With r2SCAN, we obtain for SrLa<sub>2</sub>In<sub>6</sub> intermetallic in P6/mmm, hexagonal an E above hull of 48 meV per atom, an E<sub>coh</sub> per atom of 3.28 eV per atom, a total DOS at the Fermi energy of 0.53 per eV per atom, a Sommerfeld constant without mass enhancement of 11.25 mJ/(mol K²) and a D<sub>calc</sub> of 6.75 g/cm³.
With r2SCAN+rVV10, we obtain for Ba<sub>11</sub>Cd<sub>8</sub>Bi<sub>14</sub> intermetallic in C2/m, monoclinic an E above hull of 1 meV per atom, an E<sub>coh</sub> per atom of 2.98 eV per atom, a total DOS at the Fermi energy of 0.12 per eV per atom, a Sommerfeld constant without mass enhancement of 8.9 mJ/(mol K²), a D<sub>calc</sub> of 7.45 g/cm³ and a DFT+SOC formation energy of -0.824 eV per atom.